Simulation summary

With DFT (r2SCAN), we obtain for BaFScSe$_2$ in P4/mmm, No. 123 a square root of the per-axis mean-square displacement (MSD) of Ba at 0 K of 0.043 Å, a square root of the per-axis mean-square displacement (MSD) of Sc at 0 K of 0.045 Å, a square root of the per-axis mean-square displacement (MSD) of Se at 0 K of 0.044 Å and a square root of the per-axis mean-square displacement (MSD) of F at 0 K of 0.069 Å.